First-principles data

## monoclinic NaMgPdCl6 (C2/c, No. 15)
r2SCAN results
Pd local moment: 0.55 Bohr magnetons

## tetragonal FePdNi (I4mm, No. 107)
PBEsol results
lowest zone-center optical phonon frequency (negative if imaginary): 144.2 cm-1

## tetragonal Ca2MgPd4Ga3 (P-4m2, No. 115)
rMS-RPBEl results
density of electronic states g(E) within roughly 0.2 eV on either side of the Fermi level: 0.409 states/eV per atom

## tetragonal Ni5SnGe (P4/mmm, No. 123)
HSE06 results
calculated bandgap: 0.0 eV

## LiFeHfTiO6 (R3)
HSE06 results
volume per atom: 11 A^3/atom

## rhombohedral ordered MgIn1.5Ga0.5O4 (R-3m, No. 166), -2.4% biaxial strain in the (11-20) plane
PBEsol results
static dielectric constant: 10

## tetragonal LaCoRuGe2 (I-4m2, No. 119)
r2SCAN results
plasma energy ħω_p: 3.75 eV
rms electron group velocity at EF: 4.00 ×10⁵ m/s
resistivity–mean free path product (ρλ): 16.1 ×10⁻¹⁶ Ω m²
minimum plasma energy ħω_p: 2.93 eV
largest principal plasma frequency: 5.01 eV
ρ0λ along the best axis: 9.98 ×10⁻¹⁶ Ω m²

## tetragonal Fe4Al3 (I4/mmm, No. 139)
PET-OMat-S (machine-learned potential) results
lowest zone-center optical phonon frequency (negative if imaginary): 129.0 cm-1

## trigonal SiPF (P3m1, No. 156)
r²SCAN+rVV10 shifted to the HSE06 gap results
long-wavelength index of refraction: 2.24
high-frequency relative permittivity: 5.02
refractive index n (λ = 589 nm): 2.35
optical birefringence (λ → ∞): 0.567
double refraction for 589 nm light: 0.671
Abbe number (νd): 16

## tetragonal CrCo5P (P4/mmm, No. 123)
r2SCAN results
E_form: 0.0 eV/atom

## orthorhombic ReRh2 (Cmcm, No. 63)
SevenNet-0 (machine-learned potential) results
remark: without LO-TO splitting
top zone-centre optical mode: 192 cm-1

## tetragonal YCo4Sn2Ge4 (I-42m, No. 121)
r2SCAN results
occupation n_5p per Sn atom: 2.6
normalized first moment of the occupied Sn 5p projected density of states about EF: -4.24 eV
occupation n_4s per Ge atom: 1.5
normalized first moment of the occupied Ge 4s projected density of states about EF: -9.23 eV
occupation n_4p per Ge atom: 2.8
normalized first moment of the occupied Ge 4p projected density of states about EF: -3.92 eV

## Mn2HfF8 (C2/m)
r²SCAN+U results
magnitude of CQ(Hf): 1261 MHz
highest pure quadrupole resonance frequency of hafnium: 267 MHz

## orthorhombic ordered Hf0.5Ti0.5PdW (Imm2, No. 44), +2.25% uniaxial strain along [010]
PBEsol results
lowest zone-center optical phonon frequency (negative if imaginary): -41.71 cm-1

## orthorhombic germanium(II) oxide (GeO) (Pca21, No. 29)
r²SCAN+rVV10 results
vib. free energy (50 K): 55 meV per atom
vib. free energy (100 K): 53 meV per atom
vib. free energy (200 K): 40 meV per atom
vib. free energy (298 K): 20 meV per atom
vib. free energy (600 K): -82 meV per atom
vib. free energy (1000 K): -273 meV per atom

## R3m MoS2(0001) on Fd-3m Si(111), fit 2
r²SCAN+rVV10 results
shortest nearest-neighbour distance across the interface: 2.43 Å